Task: estimate the MACE-MPA-0 (machine-learned potential) result for Ca1 Mg2 Ni2 in No. 139.
Answer: unit cell volume (Z = 2) 193.9 Å³

Task: estimate the SevenNet-0 (machine-learned potential) result for kesterite Cu2ZnSnSe4 in No. 82.
Answer: unit cell volume (16 atoms) 382.7 Å³

Task: estimate the DFT-r2SCAN result for Sr2SiS4 in P21/m.
Answer: cell volume V 344.8 Å³ and number of atoms in the cell 14

Q: What does DFT-PBEsol give for Ba1 H2 Pd1 in No. 166?
A: The unit-cell volume (hexagonal axes) is 228.9 Å³ and the number of atoms in the cell is 12.

Task: estimate the r2SCAN+rVV10 result for Ir2 O7 Sn1 in No. 6.
Answer: volume of the conventional unit cell (Z = 8) 919.2 Å³

Task: estimate the DFT-PBEsol result for Si1 Y1 in No. 11.
Answer: unit cell volume (4 atoms) 84.26 Å³

Q: What does rVV10 give for Mo1 Se8 Ti1 Zr2 in No. 12?
A: The cell volume V is 567.6 Å³, the number of formula units Z is 2 and the volume per atom is 23.65 Å³.

Task: estimate the DFT-r2SCAN result for B1 Hf2 Ir4 Os2 in No. 123.
Answer: cell volume (Z = 2) 260.5 Å³ and volume per atom 14.47 Å³

Task: estimate the DFT-r2SCAN result for AlZr4N3 in P63/mmc.
Answer: volume of the unit cell 227.4 Å³ and number of formula units Z 2

Task: estimate the PET-OMAD-S (machine-learned potential) result for B2 CsI.
Answer: unit-cell volume (Z = 1) 91.25 Å³

Task: estimate the DFT-PBE result for GdMg4 in R-3m.
Answer: unit cell volume (hexagonal axes, Z = 3) 375.5 Å³

Q: What does PET-OMat-S (machine-learned potential) give for Co1 Ga1 Mo4 S1 Se7 in No. 160?
A: The unit cell volume (hexagonal axes) is 844.7 Å³ and the number of formula units Z is 3.

Q: What does PET-OMat-S (machine-learned potential) give for Al2 Ni1 Ru2 in No. 107?
A: The unit-cell volume is 130.8 Å³ and the number of atoms in the cell is 10.

Task: estimate the DFT-r2SCAN result for LiLaPd6B in P4/nmm.
Answer: conventional cell volume (18 atoms) 281.5 Å³ and volume per atom 15.64 Å³

Task: estimate the DFT-HSE06 result for Ga1 In3 P4 in No. 115.
Answer: unit-cell volume 194.4 Å³, number of formula units Z 1 and volume per atom 24.30 Å³

Task: estimate the LAK result for Co1 Ti2 in No. 139.
Answer: unit cell volume 91.76 Å³ and number of atoms in the cell 6

Q: What does MACE-MPA-0 (machine-learned potential) give for C1 Fe2 Si2 Tb2 in No. 12?
A: The unit-cell volume is 216.7 Å³ and the number of atoms in the cell is 14.

Task: estimate the DFT-PBEsol result for Pb1 Sn1 in No. 166.
Answer: unit cell volume (hexagonal axes, Z = 3) 169.7 Å³ and volume per atom 28.29 Å³

Task: estimate the PET-MAD-S 1.6 (machine-learned potential) result for Sc6Rh5Ge in Immm.
Answer: unit-cell volume (24 atoms) 405.0 Å³ and volume per atom 16.87 Å³

Q: What does DFT-r2SCAN give for Sb2 V1 Zr6 in No. 189?
A: The conventional cell volume (9 atoms) is 196.8 Å³ and the volume per atom is 21.86 Å³.

Task: estimate the DFT-r2SCAN result for Cu1 Na1 Se1 in No. 63.
Answer: volume of the unit cell (Z = 4) 260.6 Å³

Task: estimate the DFT-r2SCAN result for Bi2 In4 Li2 S1 Se3 in No. 5.
Answer: unit-cell volume 704.9 Å³, number of atoms in the cell 24 and volume per atom 29.37 Å³

Q: What does PET-MAD-S 1.6 (machine-learned potential) give for Br2 Cl2 H2 Li1 Rb1 in No. 5?
A: The cell volume V is 408.2 Å³, the number of formula units Z is 2 and the volume per atom is 25.51 Å³.

Q: What does DFT-PBEsol give for Ru?
A: The unit cell volume (2 atoms) is 26.99 Å³.